Calculated properties

When ZnBe3Se4 (space group P-43m) is calculated with r2SCAN, the unit cell volume (Z = 1) is 148.3 Å³ and the volume per atom is 18.54 Å³. We ran r2SCAN on ScRuIn5 (space group P4/mmm) and found that its cell volume (7 atoms) is 153.0 Å³.